At the r²SCAN level, Zr$_{0.66}$W$_{0.16}$Si$_{0.18}$ amorphous alloy (remark: a learned potential made the glass) shows a gravimetric density of 7.728 g/cc, a mean coordination of 12.137, an average distance between bonded atoms of 3.072 Å and a formation energy per atom (E$_{form}$) of -0.183 eV per atom.
At the Meep, on r²SCAN+rVV10 with the gap of HSE06 level, monoclinic Al$_2$Zn$_2$S$_5$ (space group P2$_1$) shows a wire grid polariser extinction ratio (ER) at 193 nm of 34.0 dB and an optical transmittance of the wire grid at a wavelength of 193 nm of 17 %.